Compound; Symmetry; Functional; Result
hexagonal Hf3Zr3RuSb2; P-62m, hexagonal; MS0; "cell volume 189.2 Å³; number of formula units Z 1"
orthorhombic YCo2B2; Fddd, orthorhombic; DFT (PBEsol); "unit cell volume 468.0 Å³; number of formula units Z 8"
tetragonal InGaN2; P-4m2, tetragonal; GFN1-xTB (tight binding); "unit-cell volume (4 atoms) 59.32 Å³; volume per atom 14.83 Å³"
tetragonal CrRu2ZnN; P4/mmm, tetragonal; DFT (r2SCAN); "volume of the conventional unit cell 61.96 Å³; number of atoms in the cell 5"
Rb4NaF6; R-3c; DFT (r2SCAN); "unit-cell volume (hexagonal axes) 1287 Å³; number of formula units Z 6"
filled skutterudite CeFe4As12; -; DFT (r2SCAN); "volume of the conventional unit cell 565.1 Å³; number of formula units Z 2"
tetragonal SrGd2PtO5; P4/mbm, tetragonal; DFT (r2SCAN); volume of the conventional unit cell (Z = 2) 251.6 Å³
triclinic La8Ta6WSiO32; P1, triclinic; r2SCANh; "unit cell volume 641.3 Å³; number of formula units Z 1"
orthorhombic Zr2NbNi2; Immm, orthorhombic; hybrid DFT (HSE06); "unit cell volume 171.5 Å³; number of formula units Z 2"
monoclinic C6H16Cl4CoN2; C2/c, monoclinic; r2SCAN+rVV10; "unit-cell volume 1210 Å³; number of atoms in the cell 116"
tetragonal TlCu4Se3; P4/mmm, tetragonal; PET-OMAD-S (machine-learned potential); "volume of the unit cell (Z = 1) 148.4 Å³; volume per atom 18.55 Å³"
Si2CGe; Cm; PET-OMat-S (machine-learned potential); "unit-cell volume 369.4 Å³; number of atoms in the cell 24"